V2WTa2C5 (R-3m, no. 166) by PBEsol => unit cell volume (hexagonal axes) 299.5 Å³, number of atoms in the cell 30, volume per atom 9.982 Å³
CrF5 (C2/c) by r2SCAN+U+rVV10 => unit cell volume (24 atoms) 289.9 Å³, volume per atom 12.08 Å³
RaSc8As4Se6 (P2/m, no. 10) by r2SCAN => unit cell volume 454.3 Å³, number of atoms in the cell 19, volume per atom 23.91 Å³
HfSi4Ge2C7 (Cm) by r2SCAN => unit cell volume 322.4 Å³, number of atoms in the cell 28
MoP (P-6m2, no. 187) by HSE06 => unit cell volume 28.13 Å³, number of atoms in the cell 2
Mn2CoPtNi2 (P4mm) by r2SCAN (remark: doubtful) => unit cell volume (6 atoms) 75.60 Å³, volume per atom 12.60 Å³
NpOs2Si2 (I4/mmm) by r2SCAN => unit cell volume (Z = 2) 168.7 Å³
CaGaIO6 (P-31c, no. 163) by r2SCAN => unit cell volume (Z = 2) 226.6 Å³
TiGeO4 (Cmmm) by MACE-MPA-0 (machine-learned potential) => unit cell volume (Z = 2) 122.5 Å³
Co2Ni3Si10 (R-3m, no. 166) by PET-OMat-S (machine-learned potential) => unit cell volume (hexagonal axes) 585.5 Å³, number of formula units Z 3, volume per atom 13.01 Å³
Ge2SnSi5 (R3m, no. 160) by GFN1-xTB (tight binding) => unit cell volume (hexagonal axes) 569.7 Å³, number of formula units Z 3
ω-Mo by r2SCAN => unit cell volume 47.84 Å³, number of atoms in the cell 3